Calculated properties

AgSb2Te3 (Immm) / r²SCAN+rVV10 / bulk modulus: 55 GPa
Na2Cu2F5 (C2/m) / r2SCAN meta-GGA / volume: 13 Å³ per atom
Rb2Ag4S3 (rubidium silver sulfide) (C2/m), F-for-S substitution (F_{S}), Wyckoff position 4i (0.36, 0, 0.46), at the chemical potential limit that most favours the defect / r²SCAN with HSE06 band edges (remark: further charges may be stable) / formation energy with Fermi level at valence band top (charge +1): 0.64 eV / formation energy with Fermi level at valence band top (charge -1): 2.30 eV
clinopyroxene ZnSiO3 (C2/c), at 300 K / r2SCAN meta-GGA / median speed (heat carriers along the worst direction): 1.9 km/s / median lifetime (heat carriers along the worst direction): 3.9 ps